DFT results

Task: estimate the r²SCAN+U result for axinite (Al2FeCa2HSi4BO16).
Answer: electron effective mass at 4° from the a axis 12 m_0 and electron effective mass in a direction tilted 4 degrees from the perpendicular to the ab plane 47 m_0

Task: estimate the r²SCAN+rVV10 result for W3Te4Se2 (space group P-6m2).
Answer: conduction-band effective mass parallel to the ab plane 0.31 m_0

Q: What does r2SCAN give for AcLiAsH (space group P4/nmm)?
A: The conduction-band effective mass parallel to the ab plane is 0.23 m_0 and the me* along c is 12 m_0.

Task: estimate the r2SCAN result for Li5SbS (space group P4/mmm).
Answer: conduction-band effective mass parallel to the ab plane 0.45 m_0 and me* along c 0.50 m_0

Task: estimate the r2SCAN result for HfCuTlSeS2 (space group Cmcm).
Answer: effective electron mass in the a direction 0.31 m_0, me* along c 1.5 m_0 and electron effective mass me* along the b direction 3.8 m_0

Task: estimate the r²SCAN+rVV10 result for AuPSe4 (space group P-1).
Answer: electron m* at 13° relative to [1−1−1] 0.61 m_0, electron m* at 18° relative to [1−11] 1.0 m_0 and electron m* at 6° relative to [110] 1.5 m_0

Q: What does r2SCAN give for Tl2PtF5 (thallium platinum fluoride) (space group Immm)?
A: The effective electron mass in the a direction is 0.18 m_0.

Task: estimate the r2SCAN result for SrAg2F11 (strontium silver fluoride) (space group I4/mcm).
Answer: conduction-band effective mass parallel to the ab plane 1.6 m_0 and me* along c 2.4 m_0

Q: What does r²SCAN+rVV10 give for C12H12O6P2 (space group P2_1/c)?
A: The electron m* at 19° relative to [10−1] is 3.5 m_0, the electron effective mass me* along the b direction is 4.9 m_0 and the electron m* at 18° relative to [101] is 8.7 m_0.

Task: estimate the r²SCAN+rVV10 result for NiSc6Br10 (space group P-1).
Answer: electron m* at 18° relative to [10−1] 0.89 m_0, electron m* at 7° relative to [1−10] 1.1 m_0 and electron m* at 14° relative to [111] 1.6 m_0

Task: estimate the r2SCAN result for NaLi2TcO4 (space group I-42m).
Answer: conduction-band effective mass parallel to the ab plane 6.9 m_0 and me* along c 17 m_0

Q: What does r2SCAN give for BaSi2O5 (space group Pnma)?
A: The effective electron mass in the a direction is 0.47 m_0, the me* along c is 0.51 m_0 and the electron effective mass me* along the b direction is 0.53 m_0.